DFT results

Formula; Space group; Theory; Remark; Result; measured
melilite-type CuBa₂Ge₂O₇; -; r2SCAN+U; -; "site magnetic moment (max.) 0.72 μB; saturation magnetization 0.00 T; FM stabilisation energy against the most favourable competing order -2 meV per magnetic atom"; -
Ti₂Fe₅Li₅O₁₂; P1, #1; r2SCAN; -; "site magnetic moment (max.) 3.69 μB; saturation magnetization 0.16 T; FM stabilisation energy against the most favourable competing order -15 meV per magnetic atom"; -
CrMn₂O₄; C2/c, #15; HSE06; -; "site magnetic moment (max.) 4.02 μB; saturation magnetization 0.00 T; FM stabilisation energy against the most favourable competing order -47 meV per magnetic atom"; CrMn2O4 (spinel): saturation moment per atom = 0.154 μB
Y2V3O9; P21; r2SCAN+U; -; "site magnetic moment (max.) 0.82 μB; saturation magnetization 0.22 T; FM stabilisation energy against the most favourable competing order 2 meV per magnetic atom"; -
NiCo₅; P6̄2m, #189; r2SCAN; -; "site magnetic moment (max.) 1.91 μB; saturation magnetization 1.75 T; absolute spin polarisation at the Fermi level 69 %; FM stabilisation energy against the most favourable competing order 144 meV per magnetic atom"; -
CrF3; R-3c; PBE0; -; "site magnetic moment (max.) 2.42 μB; saturation magnetization 0.00 T; FM stabilisation energy against the most favourable competing order -21 meV per magnetic atom"; ordered moment = 3 μB (for Cr, 4.2 K)
GdAsO₃; P2₁/c, #14; r2SCAN; the magnetic order is undecided; "site magnetic moment (max.) 6.90 μB; saturation magnetization 1.26 T; FM stabilisation energy against the most favourable competing order 0.0 meV per magnetic atom"; -
Al₆Rh₄FeLi; P3̄m1, #164; r2SCAN; -; "site magnetic moment (max.) 2.01 μB; saturation magnetization 0.00 T; absolute spin polarisation at the Fermi level 0.00 %; FM stabilisation energy against the most favourable competing order -14 meV per magnetic atom"; -
MgCr2O4; Fd-3m; r2SCAN+U+rVV10; -; "site magnetic moment (max.) 2.44 μB; saturation magnetization 0.00 T; FM stabilisation energy against the most favourable competing order -28 meV per magnetic atom"; ordered moment = 2.63 μB (for Cr, 4.2 K)
Al₃FeMn₂; C2/m, #12; r2SCAN; -; "site magnetic moment (max.) 3.19 μB; saturation magnetization 0.00 T; absolute spin polarisation at the Fermi level 0.00 %; FM stabilisation energy against the most favourable competing order -32 meV per magnetic atom"; -
Co₄Te₂O₉; P3̄, #147; r2SCAN+U+rVV10; the magnetic order is undecided; "site magnetic moment (max.) 2.62 μB; saturation magnetization 0.39 T; FM stabilisation energy against the most favourable competing order -11 meV per magnetic atom"; -
zincochromite (zinc chromite); -; r2SCAN+U; -; "site magnetic moment (max.) 2.43 μB; saturation magnetization 0.00 T; FM stabilisation energy against the most favourable competing order -25 meV per magnetic atom"; -